Computed values

1. La3Ag2Zn in P4/mmm: PET-OMAD-S (machine-learned potential) (remark: doubtful: it relaxed to a cell whose proportions differ from the given one's by over 8%) unit cell volume (6 atoms) 155.5 Å³, volume per atom 25.91 Å³